compound; symmetry; case; method; longest distance from S to its first shell of neighbours [Å]; mean transverse strain [%]
Ag5SbS4; C2/m; under uniaxial strain of -2% in the [100] direction; DFT (r2SCAN); 2.938; 0.954